DFT results

With r2SCAN, we obtain for Zn2GeAs4 (space group Pnma) a lattice vibrational free energy at 50 K of 30 meV atom⁻¹, a lattice vibrational free energy at 100 K of 25 meV atom⁻¹, a lattice vibrational free energy at 200 K of 5 meV atom⁻¹, a lattice vibrational free energy at 298 K of -26 meV atom⁻¹, a lattice vibrational free energy at 600 K of -164 meV atom⁻¹ and a lattice vibrational free energy at 1000 K of -407 meV atom⁻¹.
Calculations on BaPd2S4 (space group P21/m) with r2SCAN yield a lattice vibrational free energy at 50 K of 38 meV atom⁻¹, a lattice vibrational free energy at 100 K of 34 meV atom⁻¹, a lattice vibrational free energy at 200 K of 16 meV atom⁻¹, a lattice vibrational free energy at 298 K of -12 meV atom⁻¹, a lattice vibrational free energy at 600 K of -139 meV atom⁻¹ and a lattice vibrational free energy at 1000 K of -366 meV atom⁻¹.
With r2SCAN, we obtain for CaCu3O4 (space group Pm-3n) a lattice vibrational free energy at 50 K of 59 meV atom⁻¹, a lattice vibrational free energy at 100 K of 58 meV atom⁻¹, a lattice vibrational free energy at 200 K of 50 meV atom⁻¹, a lattice vibrational free energy at 298 K of 34 meV atom⁻¹, a lattice vibrational free energy at 600 K of -54 meV atom⁻¹ and a lattice vibrational free energy at 1000 K of -227 meV atom⁻¹.
With r2SCAN+U, we obtain for Mn3Fe2Ge3O12 (space group Ia-3d) a lattice vibrational free energy at 50 K of 67 meV atom⁻¹, a lattice vibrational free energy at 100 K of 65 meV atom⁻¹, a lattice vibrational free energy at 200 K of 56 meV atom⁻¹, a lattice vibrational free energy at 298 K of 38 meV atom⁻¹, a lattice vibrational free energy at 600 K of -50 meV atom⁻¹ and a lattice vibrational free energy at 1000 K of -222 meV atom⁻¹.
Calculations on indium sesquiselenide (space group #167) with r2SCAN+rVV10 yield a lattice vibrational free energy at 50 K of 23 meV atom⁻¹, a lattice vibrational free energy at 100 K of 17 meV atom⁻¹, a lattice vibrational free energy at 200 K of -8 meV atom⁻¹, a lattice vibrational free energy at 298 K of -45 meV atom⁻¹, a lattice vibrational free energy at 600 K of -201 meV atom⁻¹ and a lattice vibrational free energy at 1000 K of -469 meV atom⁻¹.
With r2SCAN, we obtain for O6 Ru1 Sr1 V1 (space group #143) a lattice vibrational free energy at 50 K of 68 meV atom⁻¹, a lattice vibrational free energy at 100 K of 66 meV atom⁻¹, a lattice vibrational free energy at 200 K of 56 meV atom⁻¹, a lattice vibrational free energy at 298 K of 39 meV atom⁻¹, a lattice vibrational free energy at 600 K of -48 meV atom⁻¹ and a lattice vibrational free energy at 1000 K of -219 meV atom⁻¹.
Calculations on As4 Cu2 Sr3 Zn2 (space group #164) with r2SCAN yield a lattice vibrational free energy at 50 K of 25 meV atom⁻¹, a lattice vibrational free energy at 100 K of 20 meV atom⁻¹, a lattice vibrational free energy at 200 K of -3 meV atom⁻¹, a lattice vibrational free energy at 298 K of -36 meV atom⁻¹, a lattice vibrational free energy at 600 K of -184 meV atom⁻¹ and a lattice vibrational free energy at 1000 K of -439 meV atom⁻¹.
With r2SCAN, we obtain for Ag1 F4 Na2 (space group #14) a lattice vibrational free energy at 50 K of 41 meV atom⁻¹, a lattice vibrational free energy at 100 K of 39 meV atom⁻¹, a lattice vibrational free energy at 200 K of 24 meV atom⁻¹, a lattice vibrational free energy at 298 K of 0.0 meV atom⁻¹, a lattice vibrational free energy at 600 K of -116 meV atom⁻¹ and a lattice vibrational free energy at 1000 K of -328 meV atom⁻¹.
With r2SCAN, we obtain for Ca1 Cr2 O8 Sr1 (space group #119) a lattice vibrational free energy at 50 K of 73 meV atom⁻¹, a lattice vibrational free energy at 100 K of 71 meV atom⁻¹, a lattice vibrational free energy at 200 K of 60 meV atom⁻¹, a lattice vibrational free energy at 298 K of 41 meV atom⁻¹, a lattice vibrational free energy at 600 K of -51 meV atom⁻¹ and a lattice vibrational free energy at 1000 K of -226 meV atom⁻¹.
Calculations on LaBiO3 (space group R3c) with r2SCAN yield a lattice vibrational free energy at 50 K of 45 meV atom⁻¹, a lattice vibrational free energy at 100 K of 41 meV atom⁻¹, a lattice vibrational free energy at 200 K of 25 meV atom⁻¹, a lattice vibrational free energy at 298 K of 0.0 meV atom⁻¹, a lattice vibrational free energy at 600 K of -117 meV atom⁻¹ and a lattice vibrational free energy at 1000 K of -331 meV atom⁻¹.
With r2SCAN, we obtain for Be1 F6 K1 Y1 (space group #11) a lattice vibrational free energy at 50 K of 58 meV atom⁻¹, a lattice vibrational free energy at 100 K of 55 meV atom⁻¹, a lattice vibrational free energy at 200 K of 43 meV atom⁻¹, a lattice vibrational free energy at 298 K of 23 meV atom⁻¹, a lattice vibrational free energy at 600 K of -78 meV atom⁻¹ and a lattice vibrational free energy at 1000 K of -268 meV atom⁻¹.
With r2SCAN+rVV10, we obtain for As1 Cu1 Te3 (space group #36) a lattice vibrational free energy at 50 K of 19 meV atom⁻¹, a lattice vibrational free energy at 100 K of 11 meV atom⁻¹, a lattice vibrational free energy at 200 K of -18 meV atom⁻¹, a lattice vibrational free energy at 298 K of -59 meV atom⁻¹, a lattice vibrational free energy at 600 K of -230 meV atom⁻¹ and a lattice vibrational free energy at 1000 K of -516 meV atom⁻¹.
Calculations on Cl9 Cs3 In2 (space group #167) with r2SCAN+rVV10 yield a lattice vibrational free energy at 50 K of 23 meV atom⁻¹, a lattice vibrational free energy at 100 K of 16 meV atom⁻¹, a lattice vibrational free energy at 200 K of -11 meV atom⁻¹, a lattice vibrational free energy at 298 K of -49 meV atom⁻¹, a lattice vibrational free energy at 600 K of -210 meV atom⁻¹ and a lattice vibrational free energy at 1000 K of -484 meV atom⁻¹.
With r2SCAN, we obtain for SrGeF6 (space group R-3) a lattice vibrational free energy at 50 K of 53 meV atom⁻¹, a lattice vibrational free energy at 100 K of 50 meV atom⁻¹, a lattice vibrational free energy at 200 K of 34 meV atom⁻¹, a lattice vibrational free energy at 298 K of 10 meV atom⁻¹, a lattice vibrational free energy at 600 K of -101 meV atom⁻¹ and a lattice vibrational free energy at 1000 K of -305 meV atom⁻¹.
With r2SCAN+U, we obtain for SrV2F6 (space group P-31m) a lattice vibrational free energy at 50 K of 47 meV atom⁻¹, a lattice vibrational free energy at 100 K of 45 meV atom⁻¹, a lattice vibrational free energy at 200 K of 32 meV atom⁻¹, a lattice vibrational free energy at 298 K of 9 meV atom⁻¹, a lattice vibrational free energy at 600 K of -99 meV atom⁻¹ and a lattice vibrational free energy at 1000 K of -300 meV atom⁻¹.
Calculations on Cs1 Cu3 O2 (space group #164) with r2SCAN yield a lattice vibrational free energy at 50 K of 45 meV atom⁻¹, a lattice vibrational free energy at 100 K of 39 meV atom⁻¹, a lattice vibrational free energy at 200 K of 18 meV atom⁻¹, a lattice vibrational free energy at 298 K of -12 meV atom⁻¹, a lattice vibrational free energy at 600 K of -144 meV atom⁻¹ and a lattice vibrational free energy at 1000 K of -377 meV atom⁻¹.
Calculations on Mg1 Mn2 S4 (space group #10) with r2SCAN yield a lattice vibrational free energy at 50 K of 40 meV atom⁻¹, a lattice vibrational free energy at 100 K of 38 meV atom⁻¹, a lattice vibrational free energy at 200 K of 23 meV atom⁻¹, a lattice vibrational free energy at 600 K of -119 meV atom⁻¹ and a lattice vibrational free energy at 1000 K of -332 meV atom⁻¹.
Calculations on thulium pentaphosphide (space group #11) with r2SCAN yield a lattice vibrational free energy at 50 K of 50 meV atom⁻¹, a lattice vibrational free energy at 100 K of 48 meV atom⁻¹, a lattice vibrational free energy at 200 K of 36 meV atom⁻¹, a lattice vibrational free energy at 298 K of 14 meV atom⁻¹, a lattice vibrational free energy at 600 K of -90 meV atom⁻¹ and a lattice vibrational free energy at 1000 K of -286 meV atom⁻¹.
With r2SCAN, we obtain for zinc-blende BP (space group F-43m) a lattice vibrational free energy at 50 K of 102 meV atom⁻¹, a lattice vibrational free energy at 100 K of 102 meV atom⁻¹, a lattice vibrational free energy at 200 K of 99 meV atom⁻¹, a lattice vibrational free energy at 298 K of 92 meV atom⁻¹, a lattice vibrational free energy at 600 K of 41 meV atom⁻¹ and a lattice vibrational free energy at 1000 K of -77 meV atom⁻¹.
With r2SCAN+U, we obtain for MnOF (space group P41212) a lattice vibrational free energy at 50 K of 62 meV atom⁻¹, a lattice vibrational free energy at 100 K of 61 meV atom⁻¹, a lattice vibrational free energy at 200 K of 53 meV atom⁻¹, a lattice vibrational free energy at 298 K of 38 meV atom⁻¹, a lattice vibrational free energy at 600 K of -47 meV atom⁻¹ and a lattice vibrational free energy at 1000 K of -216 meV atom⁻¹.
With r2SCAN+U, we obtain for Cs2 F6 Fe1 Na1 (space group #225) a lattice vibrational free energy at 50 K of 39 meV atom⁻¹, a lattice vibrational free energy at 100 K of 35 meV atom⁻¹, a lattice vibrational free energy at 200 K of 18 meV atom⁻¹, a lattice vibrational free energy at 298 K of -9 meV atom⁻¹, a lattice vibrational free energy at 600 K of -133 meV atom⁻¹ and a lattice vibrational free energy at 1000 K of -356 meV atom⁻¹.
Calculations on Na3NpO4 (space group Fmmm) with r2SCAN yield a lattice vibrational free energy at 50 K of 51 meV atom⁻¹, a lattice vibrational free energy at 100 K of 49 meV atom⁻¹, a lattice vibrational free energy at 200 K of 38 meV atom⁻¹, a lattice vibrational free energy at 298 K of 18 meV atom⁻¹, a lattice vibrational free energy at 600 K of -84 meV atom⁻¹ and a lattice vibrational free energy at 1000 K of -275 meV atom⁻¹.
With r2SCAN+U, we obtain for BaCrP2O7 (space group P-1) a lattice vibrational free energy at 50 K of 87 meV atom⁻¹, a lattice vibrational free energy at 100 K of 85 meV atom⁻¹, a lattice vibrational free energy at 200 K of 76 meV atom⁻¹, a lattice vibrational free energy at 298 K of 60 meV atom⁻¹, a lattice vibrational free energy at 600 K of -21 meV atom⁻¹ and a lattice vibrational free energy at 1000 K of -180 meV atom⁻¹.
With r2SCAN+rVV10, we obtain for β-selenious anhydride a lattice vibrational free energy at 50 K of 67 meV atom⁻¹, a lattice vibrational free energy at 100 K of 65 meV atom⁻¹, a lattice vibrational free energy at 200 K of 52 meV atom⁻¹, a lattice vibrational free energy at 298 K of 33 meV atom⁻¹, a lattice vibrational free energy at 600 K of -63 meV atom⁻¹ and a lattice vibrational free energy at 1000 K of -246 meV atom⁻¹.
Calculations on Cs3 H5 Zn1 (space group #140) with r2SCAN yield a lattice vibrational free energy at 50 K of 86 meV atom⁻¹, a lattice vibrational free energy at 100 K of 80 meV atom⁻¹, a lattice vibrational free energy at 200 K of 60 meV atom⁻¹, a lattice vibrational free energy at 298 K of 33 meV atom⁻¹, a lattice vibrational free energy at 600 K of -81 meV atom⁻¹ and a lattice vibrational free energy at 1000 K of -284 meV atom⁻¹.
With r2SCAN, we obtain for Y1 Zn5 (space group #191) a lattice vibrational free energy at 50 K of 26 meV atom⁻¹, a lattice vibrational free energy at 100 K of 21 meV atom⁻¹, a lattice vibrational free energy at 200 K of -1 meV atom⁻¹, a lattice vibrational free energy at 298 K of -34 meV atom⁻¹, a lattice vibrational free energy at 600 K of -180 meV atom⁻¹ and a lattice vibrational free energy at 1000 K of -433 meV atom⁻¹.
With r2SCAN+U, we obtain for Ag1 Mn1 O2 (space group #12) a lattice vibrational free energy at 50 K of 59 meV atom⁻¹, a lattice vibrational free energy at 100 K of 56 meV atom⁻¹, a lattice vibrational free energy at 200 K of 44 meV atom⁻¹, a lattice vibrational free energy at 298 K of 25 meV atom⁻¹, a lattice vibrational free energy at 600 K of -74 meV atom⁻¹ and a lattice vibrational free energy at 1000 K of -260 meV atom⁻¹.
Calculations on C15 RbBi<sub>2</sub> with r2SCAN+rVV10 yield a lattice vibrational free energy at 50 K of 8 meV atom⁻¹, a lattice vibrational free energy at 100 K of -4 meV atom⁻¹, a lattice vibrational free energy at 200 K of -45 meV atom⁻¹, a lattice vibrational free energy at 298 K of -98 meV atom⁻¹, a lattice vibrational free energy at 600 K of -305 meV atom⁻¹ and a lattice vibrational free energy at 1000 K of -641 meV atom⁻¹.
With r2SCAN+U, we obtain for Fe1 O6 Ru1 Sr1 (space group #149) a lattice vibrational free energy at 50 K of 68 meV atom⁻¹, a lattice vibrational free energy at 100 K of 67 meV atom⁻¹, a lattice vibrational free energy at 200 K of 58 meV atom⁻¹, a lattice vibrational free energy at 298 K of 42 meV atom⁻¹, a lattice vibrational free energy at 600 K of -43 meV atom⁻¹ and a lattice vibrational free energy at 1000 K of -210 meV atom⁻¹.
With r2SCAN, we obtain for Cs3 F4 Li1 (space group #12) a lattice vibrational free energy at 50 K of 30 meV atom⁻¹, a lattice vibrational free energy at 100 K of 24 meV atom⁻¹, a lattice vibrational free energy at 200 K of -1 meV atom⁻¹, a lattice vibrational free energy at 298 K of -36 meV atom⁻¹, a lattice vibrational free energy at 600 K of -185 meV atom⁻¹ and a lattice vibrational free energy at 1000 K of -443 meV atom⁻¹.
Calculations on As2 K2 Pd1 (space group #63) with r2SCAN+rVV10 yield a lattice vibrational free energy at 50 K of 22 meV atom⁻¹, a lattice vibrational free energy at 100 K of 16 meV atom⁻¹, a lattice vibrational free energy at 200 K of -11 meV atom⁻¹, a lattice vibrational free energy at 298 K of -49 meV atom⁻¹, a lattice vibrational free energy at 600 K of -209 meV atom⁻¹ and a lattice vibrational free energy at 1000 K of -480 meV atom⁻¹.
Calculations on Mg1 N2 Ta1 (space group #141) with r2SCAN yield a lattice vibrational free energy at 50 K of 72 meV atom⁻¹, a lattice vibrational free energy at 100 K of 71 meV atom⁻¹, a lattice vibrational free energy at 200 K of 63 meV atom⁻¹, a lattice vibrational free energy at 298 K of 49 meV atom⁻¹, a lattice vibrational free energy at 600 K of -29 meV atom⁻¹ and a lattice vibrational free energy at 1000 K of -188 meV atom⁻¹.